* SSeSi(100) [P2_1/c], Se termination above S, from the bulk band edges: HSE06 conduction band minimum below the vacuum level 3.08 eV
* AlP3Si(100) [Pnma], film thickness 5.9 Å: SCAN (remark: doubtful: the cells may differ in a second way, such as a distortion that only some of them made, so their differences needn't come from the stated change) conduction band minimum below the vacuum level 3.97 eV
* AuClTe2(010) [Cm], film thickness 8.0 Å: r²SCAN conduction band minimum below the vacuum level 5.52 eV
* EuKO3Pd(100) [C2/m], O termination above EuO, from the bulk band edges: HSE06 conduction band minimum below the vacuum level 1.94 eV
* chalcopyrite Ga2AsP [I-42d], (001) surface, ending in half a plane of Ga over AsP, from the bulk band edges: HSE06 conduction band minimum below the vacuum level 3.04 eV
* Ge4STe3(010) [P2/c], Te termination above Te and 2 Ge, from the bulk band edges: HSE06 conduction band minimum below the vacuum level 3.83 eV
* AgGaSSe(101) [I2_12_12_1], Ag termination above S, from the bulk band edges: HSE06 conduction band minimum below the vacuum level 4.22 eV
* CrN (chromium mononitride) [Immm], (011) face, half a plane of N termination above Cr, from the bulk band edges: HSE06 conduction band minimum below the vacuum level 5.26 eV
* AlGa2In2N5(100) [C2], film thickness 3.7 Å: PBEsol conduction band minimum below the vacuum level 3.89 eV
* MgS4TeZn4(11-20) [R3m], film thickness 3.9 Å: HSE06 conduction band minimum below the vacuum level 2.74 eV
* BeZnSn2As4 [I-42m], (110) surface, ending in half a plane of As over BeZnAs2, from the bulk band edges: r²SCAN conduction band minimum below the vacuum level 4.67 eV
* Cs2F6IrK(110) [Fm-3m], film thickness 12.8 Å: WC conduction band minimum below the vacuum level 1.71 eV
* BaCaGeS4 [P21/m], (10-1) surface, ending in Ca over 3 S, from the bulk band edges: r²SCAN+rVV10 conduction band minimum below the vacuum level 2.02 eV
* Be2GeO7Pr2(101) [P-42_1m], Pr termination above 2 O, from the bulk band edges: HSE06 (remark: 4f levels left out) conduction band minimum below the vacuum level 0.78 eV
* MgZn2O3 [Cc], (010) surface, ending in MgZnO2 over MgZnO2, from the bulk band edges: HSE06 conduction band minimum below the vacuum level 3.36 eV
* orange mercury(II) iodide [I4_1/amd], freestanding sheet, layer count 2: TASK conduction band minimum below the vacuum level 4.24 eV
* Hg2Zn2SeTe3 [P3m1], (11-20) surface, 6.6 Å film: WC conduction band minimum below the vacuum level 3.97 eV
* CaMn(BO3)2 [R-3], (01-12) surface, ending in half a plane of O over B, O, half a plane of O and CaMn, from the bulk band edges: HSE06 conduction band minimum below the vacuum level 4.85 eV
* chalcopyrite AgAlS2 [I-42d], (101) surface, ending in S over Al, from the bulk band edges: r²SCAN conduction band minimum below the vacuum level 3.94 eV
* CuMg2AlSe4 [I-42m], (001) surface, ending in half a plane of Mg over 2 Se, from the bulk band edges: r²SCAN conduction band minimum below the vacuum level 4.55 eV
* Rb2Cd2OSe2 [C2/m], (010) surface, 10.6 Å film: MS0 conduction band minimum below the vacuum level 2.74 eV
* HgSnS [P3m1], (11-20) surface, 9.9 Å film: HSE06 conduction band minimum below the vacuum level 3.50 eV
* GdLa7O12(011) [I2_12_12_1], LaO2 termination above O, 2 La, O, LaO2 and Gd, from the bulk band edges: r²SCAN conduction band minimum below the vacuum level 0.45 eV
* MoSeS [P-3m1], (0001) surface, ending in S over Mo, from the bulk band edges: r²SCAN+rVV10 conduction band minimum below the vacuum level 4.70 eV